First-principles data

crystal	case	functional	electron conductivity effective mass m*_c (n = 10²⁰ cm⁻³, T = 300 K) [m₀]	n-type PF_max (300 K, τ = 10 fs) [μW/(cm K²)]	n-type PF_max (best axis, 300 K, τ = 10 fs) [μW/(cm K²)]	hole m*_cond at p = 10²⁰ cm⁻³ and 300 K [m₀]	maximum p-type power factor at 300 K (τ = 10 fs) [μW/(cm K²)]	doping-optimized p-type power factor along the most favorable axis at 300 K for a 10 fs scattering time [μW/(cm K²)]
vacancy-ordered double perovskite cesium hexaiodoplatinate	temperature: 300, doping: 20	r2SCAN with spin-orbit coupling	0.44	7.3	7.3	1.21	11.1	11.1